{"compound": "sodium titanium nitride (Na2TiN2)", "space_group": "I-42d", "method": "HSEsol", "volume of the unit cell (Z = 4) [Å³]": 262.2, "volume per atom [Å³]": 13.11}